yttrium iridium silicide (Y3Ir7Si4) in #12
functional: DFT (r2SCAN)
magnetic moment: 0.00 μB/formula unit

magnesium zirconium carbide (Mg31ZrC48) in #8
functional: DFT (r2SCAN)
magnetic moment: 0.00 μB/formula unit

Co2NiPt2Cu in I4/mmm
functional: DFT-PBEsol
remark: another spin order may be lower
magnetic moment: 4.89 μB/formula unit

Ti4Mn4VFe3Al4 in P-43m
functional: BEEF-vdW
remark: doubtful; another spin order may be lower
magnetic moment: 12.37 μB/formula unit

NiPt in R-3m
functional: DFT-PBEsol
magnetic moment: 0.97 μB/formula unit

Co2Pd intermetallic in #123
functional: DFT-PBEsol
remark: another spin order may be lower
magnetic moment: 4.22 μB/formula unit

potassium silver sulfide (KAg3S2) in #12
functional: DFT (r2SCAN)
magnetic moment: 0.00 μB/formula unit

barium tin rhenium oxide (Ba3SnRe2O9) in #123
functional: DFT (r2SCAN)
magnetic moment: 0.00 μB/formula unit

Cu2MnIn in Fm-3m
functional: DFT-PBE
magnetic moment: 3.73 μB/formula unit

diiron boride (Fe2B) in #70
functional: DFT (r2SCAN)
magnetic moment: 4.7 μB/formula unit

VCr2Mn intermetallic in #216
functional: DFT (r2SCAN)
magnetic moment: 0.05 μB/formula unit

titanium nitride (Ti34N41) in #38
functional: DFT (r2SCAN)
magnetic moment: 0.00 μB/formula unit

scandium molybdenum boride (ScMoB3) in #63
functional: DFT-PBEsol
magnetic moment: 0.00 μB/formula unit

zinc ruthenium oxide (ZnRu2O4) in #92
functional: DFT (r2SCAN)
magnetic moment: 2.00 μB/formula unit

lithium neodymium osmium oxide (LiNd2OsO6) in #14
functional: hybrid DFT (HSE06)
remark: 4f moments left out
magnetic moment: 0.00 μB/formula unit

nickel cobalt iridium oxide (NiCoIr2O6) in #141
functional: r²SCAN+U
remark: the magnetic order is undecided
magnetic moment: 3.0 μB/formula unit